Computed values

r2SCAN meta-GGA gives Ag_Cu in Ir-Cu-In compound IrCuIn4 (Fmmm) (1 out of 4) a density of states within about 0.4 eV of the Fermi energy of 0.483 states/eV per atom.
r2SCAN meta-GGA gives the Co-Rh-Pt compound CoRh6Pt (P4/mmm) a density of states within about 0.4 eV of the Fermi energy of 1.279 states/eV per atom and a largest local magnetic moment (spin contribution) of 2.197 μ_B.
HSEsol predicts that a neutral Ag-on-Au antisite in Au2AgAl (P4/mmm) (32-atom cell) has a density of states within about 0.4 eV of the Fermi energy of 0.249 states/eV per atom.
BLYP predicts that La_Y in Ca-Y-Sn compound CaYSn2 (P4/mmm) (10% La substitution) has a density of states within about 0.4 eV of the Fermi energy of 0.655 states/eV per atom.
vdW-DF3-opt1 gives Bi_P^0 in Sc4PAsBi2 (P2/m) (32 atoms/cell) a density of states within about 0.4 eV of the Fermi energy of 0.318 states/eV per atom.
r2SCAN meta-GGA gives V_Sn^0 (site 2 of 5) in ordered Sn0.3125Ge0.5625Si0.125 (Cm) (48 atoms/cell) a density of states within about 0.4 eV of the Fermi energy of 0.154 states/eV per atom.
optB88-vdW predicts that Cd_Al in CsCl-type PdAl (1 out of 16) has a density of states within about 0.4 eV of the Fermi energy of 0.325 states/eV per atom.
N12 gives the Pt-Pd compound Pt2Pd5 (C2/m) a density of states within about 0.4 eV of the Fermi energy of 1.718 states/eV per atom.
DFT-LDA predicts that Sc5ZrSb6 (C2/m) has a density of states within about 0.4 eV of the Fermi energy of 0.321 states/eV per atom.
GGA-PBEsol gives In2Ag3Au3Sb2 (Pmm2) (1 + 1 superlattice) a density of states within about 0.4 eV of the Fermi energy of 0.346 states/eV per atom.
r2SCAN meta-GGA predicts that Ni3Pt5Si4 (I-42m) (I-42m order with 42% unlike pairs) has a density of states within about 0.4 eV of the Fermi energy of 0.392 states/eV per atom and a total energy minus that of the I-42m configuration in which 75% of pairs are unlike of 24.99 meV atom⁻¹.
r2SCAN meta-GGA predicts that Al substituting for Ni in MnFeNi2 (P4/mmm) (1 in 16) has a density of states within about 0.4 eV of the Fermi energy of 0.645 states/eV per atom, a net magnetic moment of the simulation cell (spin only) of 0.000 μ_B and a largest local magnetic moment (spin contribution) of 3.413 μ_B.
GAM gives Pb7Si3C4 (R3m) a density of states within about 0.4 eV of the Fermi energy of 0.386 states/eV per atom.
r2SCAN meta-GGA gives hcp Ag a density of states within about 0.4 eV of the Fermi energy of 0.265 states/eV per atom, a highest Γ-point phonon frequency of the simulation cell of 166.6 cm-1, an isotropically averaged Drude plasma energy of 9.225 eV, an intraband plasma frequency ωp (E ∥ ab) of 9.210 eV, an unscreened plasma frequency along c of 9.255 eV and an orientationally averaged ρλ figure of merit of 8.470 10⁻¹⁶ Ω m². In the lab, Ag (Fm-3m) shows a plasma energy of 9.2 eV (Drude fit with constant interband permittivity) and a plasma energy of 9.1 eV (Drude model parameter).
HSE06 hybrid DFT gives V_Pt^0 (4-fold site) in Sr-Ir-Pt-Al compound Sr2IrPt3Al4 (P-4m2) (30 atoms/cell) a density of states within about 0.4 eV of the Fermi energy of 0.369 states/eV per atom.
r2SCAN meta-GGA predicts that Sc5Rh4Sn (P4/mmm) has a density of states within about 0.4 eV of the Fermi energy of 0.403 states/eV per atom.
GGA-PBEsol predicts that Ta_Nb (site 2 of 4) in NbGeC2 (P3m1) (25% Ta substitution) has a density of states within about 0.4 eV of the Fermi energy of 0.316 states/eV per atom.
HSE06 hybrid DFT gives praseodymium cobalt boride (PrCo2B2) (I4/mmm) a density of states within about 0.4 eV of the Fermi energy of 0.254 states/eV per atom, a spin polarisation in the vicinity of the Fermi level of 10.20 % and a largest local magnetic moment (spin contribution) of 1.978 μ_B.
HSE06 hybrid DFT predicts that v_Cl^0 in potassium silver vanadium chloride (K2AgVCl6) (P-3m1) (30 atoms/cell) (remark: doubtful: the average over energy may be far from the value at the Fermi level itself, and can even change the other way) has a density of states within about 0.4 eV of the Fermi energy of 0.184 states/eV per atom and a spin polarisation in the vicinity of the Fermi level of 100 %.
r2SCAN-L predicts that Br_S (3-fold site) in tantalum aluminum sulfide (Ta4AlS8) (F-43m) (3.12% Br substitution) (remark: doubtful: the cells may differ in a second way, such as a distortion that only some of them made, so their differences needn't come from the stated change) has a density of states within about 0.4 eV of the Fermi energy of 0.293 states/eV per atom.
AM05 gives the Mg-Zn-Al compound MgZn2Al3 (P2/m) a density of states within about 0.4 eV of the Fermi energy of 0.344 states/eV per atom.
GGA-PBEsol gives Bi_Hf in rock-salt HfC (1 out of 16) a density of states within about 0.4 eV of the Fermi energy of 0.224 states/eV per atom.
HSE06 hybrid DFT gives L12 PtAu3 (Pm-3m) a density of states within about 0.4 eV of the Fermi energy of 0.314 states/eV per atom and a highest Γ-point phonon frequency of the simulation cell of 160.4 cm-1.
GGA-PBEsol gives calcium platinum palladium germanide (Ca2Pt3PdGe4) (P-4m2) (remark: doubtful: it relaxed to a cell whose proportions differ from the given one's by over 8%) a density of states within about 0.4 eV of the Fermi energy of 0.450 states/eV per atom.
OFR2 predicts that chromium zirconium niobium nitride (CrZr2NbN4) (I-4m2) (magnetic moments reversed on every other (110) plane) has a density of states within about 0.4 eV of the Fermi energy of 0.458 states/eV per atom and a largest local magnetic moment (spin contribution) of 2.703 μ_B.
HSE06 hybrid DFT predicts that the Mg-Sc-Ag compound Mg4Sc3Ag (Im-3m) has a density of states within about 0.4 eV of the Fermi energy of 0.584 states/eV per atom.
r2SCAN meta-GGA predicts that C_i^0 in vanadium tungsten silicide (VW2Si6) (C222) (36 atoms/cell) has a density of states within about 0.4 eV of the Fermi energy of 0.226 states/eV per atom.
GGA-PBEsol predicts that barium indium oxide (BaInO3) (Pm-3m) has a density of states within about 0.4 eV of the Fermi energy of 0.886 states/eV per atom.
HSE06 hybrid DFT predicts that the Ta-W-Co compound TaW3Co8 (P-4m2) has a density of states within about 0.4 eV of the Fermi energy of 0.487 states/eV per atom, a spin polarisation in the vicinity of the Fermi level of 3.08 % and a largest local magnetic moment (spin contribution) of 2.106 μ_B.
GGA-PBEsol gives a neutral Al vacancy in Hf3AlC2 MAX phase (P63/mmc) (36-atom cell) a density of states within about 0.4 eV of the Fermi energy of 0.331 states/eV per atom.
vdW-DF predicts that niobium titanium sulfide (NbTiS4) (P-1) has a density of states within about 0.4 eV of the Fermi energy of 0.542 states/eV per atom.
GGA-PBEsol gives Sb_i^0 in platinum gold antimonide (Pt12AuSb3) (P4/mmm) (32 atoms/cell) (remark: doubtful: the cell's symmetry or starting geometry may have kept it from a lower structure) a density of states within about 0.4 eV of the Fermi energy of 0.651 states/eV per atom.